{"compound": "HfZrTiAl", "space_group": "I-4m2", "method": "DFT (r2SCAN)", "remark": "metallic, and in good metals electrons carry most of the heat", "bulk-to-shear modulus ratio": 1.85, "longitudinal elastic wave velocity (vl) [km s⁻¹]": 4.75, "transverse sound velocity [km s⁻¹]": 2.66, "vm [km s⁻¹]": 2.96, "Debye temperature θD [K]": 328, "κ_min [W/mK]": 0.77}
{"compound": "SrAuIn intermetallic", "space_group": "Pnma, orthorhombic", "method": "DFT (r2SCAN)", "remark": "metallic, and in good metals electrons carry most of the heat", "bulk-to-shear modulus ratio": 2.64, "longitudinal elastic wave velocity (vl) [km s⁻¹]": 3.14, "transverse sound velocity [km s⁻¹]": 1.58, "vm [km s⁻¹]": 1.77, "Debye temperature θD [K]": 177, "κ_min [W/mK]": 0.40}
{"compound": "Pt5Al", "space_group": "Cmmm", "method": "DFT (r2SCAN)", "remark": "metallic, and in good metals electrons carry most of the heat", "bulk-to-shear modulus ratio": 3.19, "longitudinal elastic wave velocity (vl) [km s⁻¹]": 4.39, "transverse sound velocity [km s⁻¹]": 2.06, "vm [km s⁻¹]": 2.32, "Debye temperature θD [K]": 281, "κ_min [W/mK]": 0.78}
{"compound": "BaY4Zn5 intermetallic", "space_group": "P4/mmm, tetragonal", "method": "DFT (r2SCAN)", "remark": "metallic, and in good metals electrons carry most of the heat", "bulk-to-shear modulus ratio": 1.75, "longitudinal elastic wave velocity (vl) [km s⁻¹]": 4.10, "transverse sound velocity [km s⁻¹]": 2.34, "vm [km s⁻¹]": 2.60, "Debye temperature θD [K]": 267, "κ_min [W/mK]": 0.58}